[r2SCAN+rVV10] Ba6As2PS [P21/c]: mean Bader basin volume (Ba) = 33.9 Å³, mean Bader basin volume (As) = 51.8 Å³, mean Bader basin volume (P) = 41.4 Å³, mean Bader basin volume (S) = 36.1 Å³
[r²SCAN] CsTl2ZnF5 [I4/mcm]: mean Bader basin volume (Cs) = 32.2 Å³, mean Bader basin volume (Tl) = 27.8 Å³, mean Bader basin volume (Zn) = 11.0 Å³, mean Bader basin volume (F) = 15.5 Å³
[r2SCAN+rVV10] La6Sb5Se [C2/m]: mean Bader basin volume (La) = 24.3 Å³, mean Bader basin volume (Sb) = 44.3 Å³, mean Bader basin volume (Se) = 36.8 Å³
[r²SCAN] V2IrSi2 [P4/mbm]: mean Bader basin volume (V) = 10.4 Å³, mean Bader basin volume (Ir) = 23.0 Å³, mean Bader basin volume (Si) = 12.6 Å³
[r²SCAN] RhSn3 [Cmce]: mean Bader basin volume (Rh) = 19.4 Å³, mean Bader basin volume (Sn) = 22.7 Å³
[r2SCAN+rVV10] C3H5N3O5Sr [Ima2]: mean Bader basin volume (Sr) = 16.8 Å³, mean Bader basin volume (C) = 3.8 Å³, mean Bader basin volume (O) = 15.5 Å³, mean Bader basin volume (N) = 12.8 Å³, mean Bader basin volume (H) = 1.8 Å³
[r²SCAN] AgAu4Ga [Imma]: mean Bader basin volume (Ag) = 16.0 Å³, mean Bader basin volume (Au) = 19.1 Å³, mean Bader basin volume (Ga) = 12.7 Å³
[r2SCAN+rVV10] TaBr4F6 [P21/c]: mean Bader basin volume (Ta) = 8.6 Å³, mean Bader basin volume (Br) = 29.1 Å³, mean Bader basin volume (F) = 15.5 Å³
[r2SCAN+rVV10] TlAg2IrCl6 [R-3]: mean Bader basin volume (Tl) = 31.5 Å³, mean Bader basin volume (Ag) = 18.9 Å³, mean Bader basin volume (Ir) = 14.7 Å³, mean Bader basin volume (Cl) = 27.4 Å³
[r2SCAN+U] KMn8O16 [P-1]: mean Bader basin volume (K) = 19.2 Å³, mean Bader basin volume (Mn) = 6.8 Å³, mean Bader basin volume (O) = 12.2 Å³
[r²SCAN] Sc3Rh2PtGa3 [P-62m]: mean Bader basin volume (Sc) = 10.8 Å³, mean Bader basin volume (Rh) = 24.0 Å³, mean Bader basin volume (Pt) = 23.5 Å³, mean Bader basin volume (Ga) = 16.3 Å³
[r²SCAN] FeZrTe [F-43m]: mean Bader basin volume (Fe) = 14.7 Å³, mean Bader basin volume (Zr) = 14.8 Å³, mean Bader basin volume (Te) = 26.1 Å³
[r²SCAN] CaAl3 [R-3m]: mean Bader basin volume (Ca) = 14.7 Å³, mean Bader basin volume (Al) = 22.2 Å³
[r2SCAN+rVV10] SnTeSe4 [P2/m]: mean Bader basin volume (Sn) = 17.0 Å³, mean Bader basin volume (Te) = 21.8 Å³, mean Bader basin volume (Se) = 31.2 Å³
[r2SCAN+U] Cu2Mn3Ti(PO4)6 [P1]: mean Bader basin volume (Cu) = 10.7 Å³, mean Bader basin volume (Mn) = 7.5 Å³, mean Bader basin volume (Ti) = 6.7 Å³, mean Bader basin volume (P) = 2.8 Å³, mean Bader basin volume (O) = 14.8 Å³
[r2SCAN+rVV10] La4CBiTe [Cmcm]: mean Bader basin volume (La) = 25.8 Å³, mean Bader basin volume (C) = 16.8 Å³, mean Bader basin volume (Bi) = 48.2 Å³, mean Bader basin volume (Te) = 44.9 Å³
[r2SCAN+rVV10] Cu7As [Pmmn]: mean Bader basin volume (Cu) = 11.4 Å³, mean Bader basin volume (As) = 20.2 Å³
[r2SCAN+U+rVV10] KNiIrBr6 [P312]: mean Bader basin volume (K) = 22.4 Å³, mean Bader basin volume (Ni) = 11.1 Å³, mean Bader basin volume (Ir) = 16.4 Å³, mean Bader basin volume (Br) = 34.4 Å³
[r²SCAN] Ba8Ni6N7 [C2/c]: mean Bader basin volume (Ba) = 27.5 Å³, mean Bader basin volume (Ni) = 20.8 Å³, mean Bader basin volume (N) = 15.5 Å³
[r²SCAN] La3MnIn3Ge2 [P-62m]: mean Bader basin volume (La) = 24.0 Å³, mean Bader basin volume (Mn) = 18.5 Å³, mean Bader basin volume (In) = 26.4 Å³, mean Bader basin volume (Ge) = 28.5 Å³
[r²SCAN] Na2Si2S5 [Cmcm]: mean Bader basin volume (Na) = 10.8 Å³, mean Bader basin volume (Si) = 5.6 Å³, mean Bader basin volume (S) = 35.6 Å³
[r²SCAN] Cu5As [Cmme]: mean Bader basin volume (Cu) = 11.5 Å³, mean Bader basin volume (As) = 16.5 Å³
[r2SCAN+rVV10] indium(II) sulfide [R3m]: mean Bader basin volume (In) = 22.8 Å³, mean Bader basin volume (S) = 29.8 Å³
[r²SCAN] Ta3V3Ir2 [R32]: mean Bader basin volume (Ta) = 14.8 Å³, mean Bader basin volume (V) = 10.6 Å³, mean Bader basin volume (Ir) = 23.0 Å³